Simulation summary

According to r²SCAN with hybrid band edges, Zr$_{0.7}$La$_{0.3}$O$_{1.85}$ on In$_2$AsP (remark: a learned potential made the glass; this method failed its lab check) has an electron barrier of 2.724 eV and a hole barrier of 2.262 eV. At the r²SCAN+rVV10 with HSE06 band edges level, the P-6m2 NbN(10-10)/F-43m NbRuSb(110) interface (remark: this method failed a lab check: a barrier's change between two metals on one substrate) shows an electron barrier of 0.224 eV and a hole barrier of 0.770 eV. At the r²SCAN+rVV10 with HSE06 band edges level, I4/mcm CuAl2(110) on R-3c GaF3(0001) (remark: this method failed a lab check: a barrier's change between two metals on one substrate) shows an electron barrier of 1.40 eV and a hole barrier of 6.36 eV. At the r²SCAN+rVV10 with HSE06 band edges level, I4/mcm Zr2Si(211) on Cmc21 ZrGeTe4(010) (remark: this method failed a lab check: a barrier's change between two metals on one substrate) shows an electron barrier of 0.139 eV and a hole barrier of 0.499 eV. At the r²SCAN+rVV10 with HSE06 band edges level, Fm-3m Au(111) on Fm-3m RbI(100) (remark: this method failed a lab check: a barrier's change between two metals on one substrate) shows an electron barrier of 2.59 eV and a hole barrier of 2.02 eV. At the r²SCAN with HSE06 band edges level, Be on top of Ge(110) shows an electron barrier of 0.34 eV and a hole barrier of 0.32 eV. According to r²SCAN+rVV10 with HSE06 band edges, Zn(0001) on Zr-ended SrZrO3(101) (orthorhombic perovskite structure) has an electron barrier of 1.97 eV. At the r²SCAN+rVV10 with HSE06 band edges level, the Pm-3m FeCo(110)/P6$_3$/mmc MgMoN$_2$(10-12) interface (remark: this method failed a lab check: a barrier's change between two metals on one substrate) shows an electron barrier of 1.17 eV and a hole barrier of 0.108 eV. According to r²SCAN+rVV10 with HSE06 band edges, P63/mmc NbSe2(0001) on R-3c TeO3(11-20) (remark: this method failed a lab check: a barrier's change between two metals on one substrate) has an electron barrier of -0.0728 eV and a hole barrier of 3.22 eV. At the r²SCAN+rVV10 with HSE06 band edges level, CuZn(110) on MgO(001) (rock salt type) shows an electron barrier of 3.87 eV. At the r²SCAN+rVV10 with HSE06 band edges level, Ru(0001) on NaTaO$_3$(001) (orthorhombic perovskite type) shows an electron barrier of 0.48 eV. According to r²SCAN with HSE06 band edges, ZrSi on Ge(001) has an electron barrier of 0.51 eV and a hole barrier of 0.14 eV.